DFT results

I41md NbP(103) on P21/c La2Si2O7(100)
functional: r2SCAN+rVV10
shortest interatomic distance across the interface: 2.07 Å
interface dipole potential: 1.19 eV

tetragonal CuMgIn2Te4 [I-42m, #121]
functional: r2SCAN+rVV10
ΔEf: -0.4 eV per atom

tetragonal CoFePt2 [I-4m2, #119]
functional: PET-OMat-S (machine-learned potential)
remark: not the ground state
c44: 110.3 GPa
Poisson's ratio from the Hill-averaged bulk and shear moduli: 0.263
longitudinal wave velocity of the polycrystalline aggregate: 3.889 km/s
speed of sound (shear waves, polycrystal): 2.205 km/s
θD from the mean sound velocity: 304.6 K

orthorhombic ordered In0.5Ga0.5F2 [Cmcm, #63]
functional: DFT (r2SCAN)
occupation n_4p per Ga atom: 0.6
normalized first moment of the occupied Ga 4p projected density of states about the VBM: -5.93 eV
occupation n_2p per F atom: 5.6
normalized first moment of the occupied F 2p projected density of states about the VBM: -4.53 eV

monoclinic CdSO4·H2O [P21/c, #14], Ag at the Cd position, under the most favorable growth conditions for the defect
functional: r2SCAN with HSE06 band edges
formation energy at the VBM for charge state 0: 0.68 eV
formation energy at the VBM for charge state -1: 3.03 eV

rhombohedral Ag3WO3F3 [R3, #146], electrons in the conduction band
functional: r2SCAN+SOC
thermoelectric power at 600 K and a carrier density of 1e+18 cm⁻³: -538 μV K⁻¹
thermoelectric power at 600 K and a carrier density of 1e+19 cm⁻³: -341 μV K⁻¹
thermoelectric power at 600 K and a carrier density of 1e+20 cm⁻³: -159 μV K⁻¹
thermoelectric power at 600 K and a carrier density of 1e+21 cm⁻³: -48 μV K⁻¹

hcp V [P63/mmc]
functional: DFT (LDA)
DOS within ~0.2 eV of EF: 1.602 states/eV per atom
mean magnitude of the group velocity on the Fermi surface: 3.473 10⁵ m/s
structural energy difference ΔE relative to the bcc phase: 274.7 meV per atom

tetragonal Pb4MgSeTe4 [I4/mmm, #139], fixed Pb4CdSeTe4 cell
functional: B3LYP
calculated band-gap energy: 1.9 eV

monoclinic Hg8Cd3AuTe8S4 [Cm, #8]
functional: r2SCAN+rVV10
net magnetization: 0.0 μB/atom

calcite-type iron borate [R-3c, #167], [0001] axis strained uniaxially by -1%
functional: DFT-PBEsol
directional harmonic mean hole mass ⟨1/mh*⟩⁻¹: 0.866 m_e
largest atomic spin magnetic moment: 3.799 μ_B
strain energy per atom: 0.601 meV per atom
axial stress under uniaxial loading (tensile positive): -1.868 GPa
measured: unstrained FeBO3 (R-3c): ordered moment 4.7 μB (for Fe, 77 K)

trigonal YBiIrSe5 [P-3m1, #164]
functional: r2SCAN+rVV10
cell volume per atom: 25 Å³ per atom

cubic Mo3Mn2GaN [Fd-3m, #227]
functional: revTPSS
remark: the magnetic order is undecided
net magnetization: 0.5 μB/atom